Calculated properties

r2SCAN+rVV10 gives C$_{9}$H$_{14}$O$_{5}$ (P2$_{1}$) a volume of 8.4 Å³/atom. r²SCAN gives a neutral O vacancy in Ca2CoTaO6 (P21/c) a change of the net moment by a vacancy of 2 μB. r²SCAN gives a complex of substitutional Li on the Zn site and an O vacancy (LiZn–VO) in ZnO a metastable transition level above valence band (+1/0) of 1.47 eV and a metastable transition level above valence band (0/-1) of 0.99 eV. r²SCAN predicts that a neutral Si vacancy (VSi) in γ-Ca$_{2}$SiO$_{4}$ (Pnma) (Si-rich) has a formation energy of 13.38 eV. r²SCAN predicts that Ba$_{2}$Cu$_{3}$ZnGe$_{4}$ (P-4m2) has a plasma frequency of 4.73 eV, a rms Fermi velocity of 6.53 ×10⁵ m/s, a resistivity times mean free path of 14.9 ×10⁻¹⁶ Ω m², a lowest plasma frequency of 3.13 eV, a highest plasma frequency of 5.35 eV and a resistivity times mean free path along best axis of 11.6 ×10⁻¹⁶ Ω m². PET-OMat-S (machine-learned potential) predicts that Mg2HgZn3Se6 (P3m1) has a formation energy of -0.78 eV/atom. PBEsol gives Ir5In (P-62m) a density of states within about 0.2 eV of the Fermi level of 0.910 states/eV per atom, a shear modulus (Hill average) of 119.8 GPa, a Young's modulus (Hill average) of 312.3 GPa, an elastic constant C11 of 425.4 GPa, an elastic constant C12 of 199.0 GPa and an elastic constant C13 of 156.7 GPa. r²SCAN predicts that ordered W$_{0.75}$Mo$_{0.25}$ (Cm) has a states at the Fermi level of 0.39 per eV per atom. PBEsol gives MgZnSeTe (Cc) a lowest optical phonon at the zone centre (negative if imaginary) of 58.09 cm⁻¹, a mean electronic relative permittivity of 6.603 and a long-wavelength refractive index (mean over directions) of 2.570. HSE06 predicts that Ba$_{4}$SnTe$_{5}$ (I4) has a calculated least direct gap of 2.46 eV, a calculated band gap with spin-orbit coupling of 2.12 eV and a calculated least direct gap with spin-orbit coupling of 2.36 eV. HSE06 gives LuCdSn$_{2}$ (P4/nmm) a density of states within about 0.2 eV of the Fermi level of 0.401 states/eV per atom. r²SCAN gives PrH$_{3}$ (Pmmn) a shear modulus of 50 GPa and a Young's modulus of 123 GPa. r2SCAN+rVV10 predicts that a film of tetragonal Cu$_{2}$CdGeTe$_{4}$(001) on cubic MgO(100) has a work of separation of 0.408 J/m², a shortest distance across of 2.03 Å and an interface dipole of 0.626 eV. r2SCAN + SOC gives La$_{4}$O$_{4}$Se$_{2}$S (Amm2) a undoped conductivity over relaxation time (a, 900 K) of 0.00022 ×10¹⁸ per Ω m s, a undoped conductivity over relaxation time (b, 900 K) of 3.4e-05 ×10¹⁸ per Ω m s and a undoped conductivity over relaxation time (c, 900 K) of 6.2e-06 ×10¹⁸ per Ω m s. r²SCAN predicts that Nb$_{6}$RuPd (Pm-3) has a shear modulus of 85.9 GPa, a Young's modulus of 226 GPa, a Poisson ratio of 0.32, a density of 9.25 g/cm³, a hydrostatic bulk modulus of 208 GPa and a universal anisotropy index of 0.74. PBE0-1/3 predicts that LiCuIn$_{2}$Se$_{4}$ (I-42m) has a shear modulus (Hill average) of 20.34 GPa, a Young's modulus (Hill average) of 53.34 GPa, an elastic constant C11 of 65.87 GPa, an elastic constant C12 of 42.98 GPa, an elastic constant C13 of 37.18 GPa and an elastic constant C33 of 59.40 GPa. r²SCAN gives YIrPO (P4/nmm) an electrons per atom (filled shells, Y 4d) of 1.4, a band centre from the Fermi level (filled shells, Y 4d) of -5.06 eV, an electrons per atom (filled shells, Ir 5d) of 7.8, a band centre from the Fermi level (filled shells, Ir 5d) of -4.52 eV, an electrons per atom (filled shells, P 3p) of 3.5 and a band centre from the Fermi level (filled shells, P 3p) of -5.52 eV. r²SCAN gives the Ni$_{3}$P$_{2}$(100) surface (C2/m) (outermost layer a half-occupied layer of Ni, subsurface P) a tensile surface stress averaged over directions of -0.8 N/m. r²SCAN gives amorphous Si$_{30.7}$Zr$_{2.7}$O$_{66.7}$ (remark: a learned potential made the glass) a static dielectric constant of 4.325. BLYP predicts that ZrAgAl (P-6m2) (+1.5% uniaxial strain along [0001], other dimensions held) (remark: without LO-TO splitting) has a highest zone-center phonon of 278 cm-1. r2SCAN+rVV10 predicts that BiGaAl$_{2}$S$_{6}$ (C2/c) (at 300 K) has a lattice thermal conductivity (a) of 0.74 W/(m K), a lattice thermal conductivity (b) of 1.2 W/(m K) and a lattice thermal conductivity (c) of 2.0 W/(m K). r²SCAN gives La$_{3}$ZnSn (C2/m) a states at the Fermi level per eV per atom of its element (La 5d) of 0.86, a states at the Fermi level per eV per atom of its element (La 4f) of 0.092, a states at the Fermi level per eV per atom of its element (Zn 3d) of 0.010, a states at the Fermi level per eV per atom of its element (Sn 5s) of 0.016 and a states at the Fermi level per eV per atom of its element (Sn 5p) of 0.26. r2SCAN+rVV10 gives BaAgAsTe3 (P21/m) an electron effective mass of 0.28 m_e. r²SCAN predicts that HfZrZn$_{2}$Ga$_{4}$ (I4/mmm) (+0.5% biaxial strain in the (110) plane) has a strain normal to the (110) plane of -0.292 %. r2SCAN+rVV10 predicts that MoTeSe (R3m) (at 600 K) has a cubic forces at classical thermal displacements percent of harmonic of 18, a four phonon percent of heat carrying phonons scattering of 5 and a tunnelling percent of conductivity of 0.00. r²SCAN gives Sc$_{2}$S (P6$_{3}$/mmc) a field gradient Vzz (Sc) of -1.78 ×10²¹ V/m², a field gradient's asymmetry (Sc) of 0.00, a quadrupole coupling size (Sc) of 9.48 MHz, a highest NQR line (Sc) of 2.03 MHz, a field gradient Vzz (S) of 2.22 ×10²¹ V/m² and a field gradient's asymmetry (S) of 0.00. r²SCAN gives Y$_{11}$Al$_{20}$CrO$_{48}$ (F222) a volume of 10.7 Å³/atom. PBEsol predicts that HfMoGaC (P-3m1) has a formation energy of -0.51 eV/atom. r²SCAN gives Sm$_{4}$Pd$_{10}$In$_{21}$ (C2/m) a resistivity times mean free path along worst axis of 63.4 ×10⁻¹⁶ Ω m². r²SCAN gives β-Li$_{3}$Sb a formation energy of -0.73 eV/atom. LDA gives ZrTiSe$_{2}$Te$_{2}$ (P3m1) a density of states within about 0.2 eV of the Fermi level of 0.349 states/eV per atom. r2SCAN + SOC predicts that p-type carriers in ordered Hg$_{0.75}$Cd$_{0.25}$S (I-42m) (remark: The undoped crystal's own electrons and holes change the coefficient by 10 μV/K or more up to 10¹⁸ per cm³ at 300 K, up to 10¹⁹ at 600 K and up to 10²⁰ at 900 K, and the second set's often at heavier doping and lower temperature too. Those values, of which some even have their sign reversed, hang on the gap, and on giving electrons and holes the same relaxation time. r2SCAN usually makes a gap too narrow. HSE06 gives these bands a gap of 0.82 eV) has a highest power factor over relaxation time (300 K) of 13 ×10¹⁰ W/(m K² s), a highest power factor over relaxation time (600 K) of 38 ×10¹⁰ W/(m K² s) and a highest power factor over relaxation time (900 K) of 66 ×10¹⁰ W/(m K² s).